{"compound": "Ge3Si5", "space_group": "Amm2", "method": "WC", "unit cell volume [Å³]": 337.2, "number of formula units Z": 2, "volume per atom [Å³]": 21.08}
{"compound": "LuF3 (lutetium fluoride)", "space_group": "P63/m", "method": "GGA-PBEsol", "unit cell volume [Å³]": 100.3, "number of atoms in the cell": 8}
{"compound": "C4NbSi3", "space_group": "P3m1", "method": "rev-vdW-DF2", "unit cell volume [Å³]": 91.26, "number of atoms in the cell": 8}
{"compound": "PtCu4 intermetallic", "space_group": "Immm", "method": "MEAM (force field)", "unit cell volume (Z = 2) [Å³]": 125.4}
{"compound": "YTiF6 (yttrium titanium fluoride)", "space_group": "Fm-3m", "method": "GGA-PBEsol", "unit cell volume (32 atoms) [Å³]": 560.7}
{"compound": "Mo2SSe2Te", "space_group": "Pm", "method": "PET-OMat-S+D3(BJ) (machine-learned potential)", "unit cell volume [Å³]": 243.2, "number of formula units Z": 2}
{"compound": "Fe5RhGa6 intermetallic", "space_group": "Cmmm", "method": "r²SCAN", "unit cell volume (24 atoms) [Å³]": 315.4}
{"compound": "MoIrCoNi intermetallic", "space_group": "Pmmm", "method": "GGA-PBEsol", "unit cell volume [Å³]": 49.51, "number of atoms in the cell": 4}
{"compound": "Au2TiSi (gold titanium silicide)", "space_group": "Cmcm", "method": "r²SCAN", "unit cell volume (144 atoms) [Å³]": 2324}
{"compound": "Sc2InGaN4 (scandium indium gallium nitride)", "space_group": "Cmmm", "method": "r²SCAN", "unit cell volume [Å³]": 181.3, "number of atoms in the cell": 16}
{"compound": "SrMnPdAs2", "space_group": "I-4m2", "method": "MACE-MPA-0 (machine-learned potential)", "remark": "doubtful: it relaxed to a cell whose proportions differ from the given one's by over 8%", "unit cell volume (Z = 2) [Å³]": 211.6}
{"compound": "BaIrO3", "space_group": "Pm-3m", "method": "r2SCAN+D3", "unit cell volume [Å³]": 64.70, "number of formula units Z": 1}
{"compound": "YIr2O6", "space_group": "P-31m", "method": "r²SCAN", "unit cell volume [Å³]": 112.1, "number of formula units Z": 1}
{"compound": "Mg3Sb2", "space_group": "P-3m1", "method": "r²SCAN", "unit cell volume [Å³]": 130.9, "number of atoms in the cell": 5}
{"compound": "Ru3Ge (ruthenium germanide)", "space_group": "P63/mmc", "method": "LDA", "unit cell volume (Z = 2) [Å³]": 106.6}
{"compound": "Al3H6B2C3P5O20", "space_group": "P21", "method": "HSE06", "unit cell volume (78 atoms) [Å³]": 923.5}
{"compound": "Ag2AuSnS4", "space_group": "I-42m", "method": "r²SCAN", "unit cell volume (16 atoms) [Å³]": 378.2}
{"compound": "C14 Laves phase Fe2Ta", "method": "r²SCAN", "unit cell volume [Å³]": 162.0, "number of formula units Z": 4, "volume per atom [Å³]": 13.50}
{"compound": "Y3PdAl3Si2 (yttrium palladium aluminum silicide)", "space_group": "P-62m", "method": "r²SCAN", "unit cell volume [Å³]": 174.5, "number of formula units Z": 1, "volume per atom [Å³]": 19.39}
{"compound": "NaLiCdBr4 (sodium lithium cadmium bromide)", "space_group": "Imma", "method": "r2SCAN+rVV10", "unit cell volume [Å³]": 757.7, "number of formula units Z": 4, "volume per atom [Å³]": 27.06}
{"compound": "Cu2HgPbS3Se", "space_group": "Cm", "method": "r²SCAN", "unit cell volume [Å³]": 368.1, "number of atoms in the cell": 16}
{"compound": "Ca2GaSi", "space_group": "Amm2", "method": "GGA-PBEsol", "unit cell volume (8 atoms) [Å³]": 194.7, "volume per atom [Å³]": 24.33}
{"compound": "C7H6N4S", "space_group": "P-1", "method": "r2SCAN+D3(BJ)", "unit cell volume [Å³]": 383.2, "number of formula units Z": 2}
{"compound": "AgVF7 (silver vanadium fluoride)", "space_group": "C2/m", "method": "r2SCAN+U", "unit cell volume (36 atoms) [Å³]": 537.1}